Task: estimate the MS0 result for tetragonal Au₃PS₄ (space group I-42m).
Answer: cell volume V 331.2 Å³, number of formula units Z 2 and volume per atom 20.70 Å³

Task: estimate the hybrid DFT (HSE06) result for orthorhombic Pb₂O₃ (space group Pnma).
Answer: cell volume (20 atoms) 363.0 Å³

Task: estimate the SOGGA result for InGa4AlP4Sb2 (space group Cm).
Answer: volume of the unit cell (Z = 2) 562.7 Å³ and volume per atom 23.45 Å³

Q: What does DFT (r2SCAN) give for monoclinic BeHg₃Zn₂Se₆ (space group Cm)?
A: The unit-cell volume is 601.2 Å³ and the number of formula units Z is 2.

Task: estimate the SevenNet-0+D3(BJ) (machine-learned potential) result for Ca2AlTaO6 (space group Fm-3m).
Answer: volume of the conventional unit cell (40 atoms) 454.9 Å³

Task: estimate the r2SCANh result for tetragonal LiAgSc₂Se₄ (space group I-4).
Answer: unit-cell volume 431.2 Å³, number of atoms in the cell 16 and volume per atom 26.95 Å³

Q: What does vdW-DF2 give for YbMn2Sb2 (space group P-3m1)?
A: The conventional cell volume is 137.3 Å³ and the number of formula units Z is 1.

Q: What does DFT (r2SCAN) give for triclinic Li₃Sc₄Cr₃O₆(CO₃)₆ (space group P-1)?
A: The unit cell volume (Z = 1) is 408.0 Å³.

Task: estimate the DFT (PBEsol) result for Ca3Ag4 (space group R-3).
Answer: volume of the unit cell (hexagonal axes) 985.7 Å³, number of atoms in the cell 42 and volume per atom 23.47 Å³

Q: What does r2SCAN+rVV10 give for trigonal PbAs₂O₆ (space group P-31m)?
A: The unit cell volume is 113.2 Å³, the number of atoms in the cell is 9 and the volume per atom is 12.58 Å³.

Q: What does DFT (PBEsol) give for cubic Y₆AlGaC₂ (space group Fm-3m)?
A: The cell volume V is 897.3 Å³ and the number of formula units Z is 4.

Q: What does DFT (r2SCAN) give for monoclinic Li₂TiSnS₄ (space group Cm)?
A: The unit cell volume (16 atoms) is 360.8 Å³.

Q: What does DFT (PBEsol) give for tetragonal TaNbTe₈ (space group P422)?
A: The unit cell volume (10 atoms) is 284.8 Å³.

Q: What does DFT (PBE) give for cubic Ba₃SrZr₄O₁₂ (space group Im-3m)?
A: The volume of the conventional unit cell is 598.4 Å³ and the number of formula units Z is 2.

Task: estimate the hybrid DFT (HSE06) result for LaAg3Al2 (space group P6/mmm).
Answer: volume of the conventional unit cell 123.2 Å³ and number of atoms in the cell 6

Q: What does r2SCAN+U+rVV10 give for monoclinic CuFe(CO₃)₂ (space group C2)?
A: The unit cell volume (Z = 2) is 204.0 Å³.

Task: estimate the DFT (r2SCAN) result for rhombohedral Ca₃Si₉B₃₆C (space group R3m).
Answer: volume of the unit cell (hexagonal axes) 1476 Å³, number of atoms in the cell 147 and volume per atom 10.04 Å³

Task: estimate the r2SCAN+D3(BJ) result for TaW2ZrSe5S3 (space group Pm).
Answer: unit cell volume 252.6 Å³ and number of formula units Z 1

Task: estimate the PET-MAD-S 1.6 (machine-learned potential) result for monoclinic La₂IrRh₂Hg (space group C2/m).
Answer: volume of the conventional unit cell 241.9 Å³ and number of atoms in the cell 12

Task: estimate the r2SCAN+U result for monoclinic PtAu₂CrO₆ (space group Pc).
Answer: unit cell volume 491.2 Å³, number of atoms in the cell 40 and volume per atom 12.28 Å³

Q: What does Stillinger-Weber (force field) give for tetragonal Cd₄HgTe₅ (space group I-4m2)?
A: The volume of the conventional unit cell is 678.5 Å³, the number of formula units Z is 2 and the volume per atom is 33.92 Å³.

Q: What does DFT (PBEsol) give for tetragonal RbLaSn₂O₆ (space group I-42m)?
A: The volume of the conventional unit cell is 269.4 Å³ and the number of formula units Z is 2.

Task: estimate the DFT (PBEsol) result for rhombohedral WMoC (space group R3m).
Answer: unit cell volume (hexagonal axes, Z = 3) 109.9 Å³

Q: What does OFR2 give for MgZn2Al3 (space group Cmmm)?
A: The unit cell volume is 193.6 Å³ and the number of formula units Z is 2.